chalcopyrite silver selenogallate by r2SCAN+rVV10 => m*_DOS,e 0.10 m_0, minimum directional electron effective mass 0.10 m_0, heaviest principal electron mass 0.11 m_0, energy of the next band above the CBM at the same k-point, relative to the CBM 1.84 eV, valence-band DOS effective mass 0.64 m_0, lowest hole effective mass in any crystal direction 0.32 m_0
Ca2H2S3 in P-3m1, #164, ion: Ca, by: vacancy, directions: 1 by r2SCAN (on a learned potential's structures, which DFT didn't relax again where its forces were small, with any size correction from that potential's own relaxations) => calcium vacancy migration energy 0.68 eV
platinum disulphide, 2D form, +4% biaxial strain in its plane by r2SCAN => hole effective mass (harmonic mean over directions) 0.818 m_0, ΔE vs. the undeformed cell 41.59 meV/atom, average in-plane stress σ_2D (+ tensile, − compressive) 4.350 N/m
CsAgHgTe2 in I-4m2, #119 by r2SCAN+rVV10 => computed energy gap 0.55 eV